DFT results

## V3Cr3Ge2 (R32)
PBEsol+DMFT results
γ: 12.280 mJ/(mol K²)